HfRuAl (space group No. 189) by r²SCAN → avg. Bader charge (Hf) 1.51 e, avg. Bader charge (Ru) -2.82 e, avg. Bader charge (Al) 1.31 e
CaAgBiF6 (space group P42nm) by r²SCAN → avg. Bader charge (Ag) 0.80 e, avg. Bader charge (Ca) 1.69 e, avg. Bader charge (Bi) 2.26 e, avg. Bader charge (F) -0.79 e
Ca₃Zn₈Ga₃ (space group No. 71) by r²SCAN → avg. Bader charge (Ca) 1.36 e, avg. Bader charge (Zn) -0.36 e, avg. Bader charge (Ga) -0.39 e
Ba₂Y₃Si₂O₈F₅ (space group No. 32) by r²SCAN → avg. Bader charge (Ba) 1.68 e, avg. Bader charge (Y) 2.34 e, avg. Bader charge (Si) 3.30 e, avg. Bader charge (O) -1.60 e, avg. Bader charge (F) -0.83 e
Ba2C2At (space group C2/c) by r²SCAN+rVV10 → avg. Bader charge (Ba) 1.34 e, avg. Bader charge (C) -0.93 e, avg. Bader charge (At) -0.82 e
Ti₂NbV (space group No. 216) by r²SCAN → avg. Bader charge (Ti) 0.65 e, avg. Bader charge (Nb) -0.89 e, avg. Bader charge (V) -0.42 e
ScZn₂In (space group No. 40) by r²SCAN → avg. Bader charge (Sc) 1.43 e, avg. Bader charge (Zn) -0.44 e, avg. Bader charge (In) -0.55 e
Y3MgPt12 (space group P4/mmm) by r²SCAN → avg. Bader charge (Y) 1.80 e, avg. Bader charge (Mg) 1.66 e, avg. Bader charge (Pt) -0.59 e
Co3In2Ge2 (space group C2/m) by r²SCAN → avg. Bader charge (Co) -0.24 e, avg. Bader charge (In) 0.43 e, avg. Bader charge (Ge) -0.07 e
Ca₂Pt₇AlSi₃ (space group No. 119) by r²SCAN → avg. Bader charge (Ca) 1.44 e, avg. Bader charge (Pt) -1.23 e, avg. Bader charge (Al) 2.03 e, avg. Bader charge (Si) 1.23 e
Rb₂CdNp₂Se₆ (space group No. 12) by r²SCAN+rVV10 → avg. Bader charge (Rb) 0.81 e, avg. Bader charge (Cd) 0.91 e, avg. Bader charge (Np) 1.93 e, avg. Bader charge (Se) -1.06 e
Ce2Sc3Si4 (space group Pnma) by r²SCAN → avg. Bader charge (Ce) 1.28 e, avg. Bader charge (Sc) 1.47 e, avg. Bader charge (Si) -1.74 e
Sc₄HfRu (space group No. 123) by r²SCAN → avg. Bader charge (Sc) 1.10 e, avg. Bader charge (Hf) -1.87 e, avg. Bader charge (Ru) -2.52 e
LaNiAl₄Ge₂ (space group No. 166) by r²SCAN → avg. Bader charge (La) 1.49 e, avg. Bader charge (Ni) -3.59 e, avg. Bader charge (Al) 1.65 e, avg. Bader charge (Ge) -2.25 e
C₁₉H₁₄NOPS (space group No. 2) by r²SCAN+rVV10 → avg. Bader charge (C) -0.09 e, avg. Bader charge (H) 0.07 e, avg. Bader charge (P) 3.25 e, avg. Bader charge (O) -1.51 e, avg. Bader charge (N) -1.26 e, avg. Bader charge (S) 0.25 e
K₂Ca₆Si₄O₁₅ (space group No. 13) by r²SCAN → avg. Bader charge (K) 0.83 e, avg. Bader charge (Ca) 1.61 e, avg. Bader charge (Si) 3.30 e, avg. Bader charge (O) -1.63 e